First-principles data

r²SCAN+U run on FeInF6 [#163] finished: heat capacity at 50 K and constant volume = 32.8 J/(mol K), heat capacity at 100 K and constant volume = 81.6 J/(mol K), heat capacity at 200 K and constant volume = 140.8 J/(mol K), heat capacity at 298 K and constant volume = 167.2 J/(mol K), heat capacity at 600 K and constant volume = 190.4 J/(mol K), heat capacity at 1000 K and constant volume = 196.0 J/(mol K)
r²SCAN run on Cu4P3Se4 [#2] finished: vibrational entropy S_vib at T = 50 K = 58 J/(mol K), vibrational entropy S_vib at T = 100 K = 147 J/(mol K), vibrational entropy S_vib at T = 200 K = 286 J/(mol K), vibrational entropy S_vib at T = 298 K = 382 J/(mol K), vibrational entropy S_vib at T = 600 K = 564 J/(mol K), vibrational entropy S_vib at T = 1000 K = 703 J/(mol K)